Within r²SCAN, V10Ga6N (space group P-31m) is found to have a Curie temperature T_C of 291 K, a mean-field ordering temperature of 506 K, a Curie–Weiss temperature of -136 K and a width of the magnon spectrum of 508 meV.
Within r²SCAN, Hf6RhAs2 (space group P-62m) is found to have an average Bader volume of Hf of 16.8 Å3, an average Bader volume of Rh of 23.6 Å3 and an average Bader volume of As of 24.2 Å3.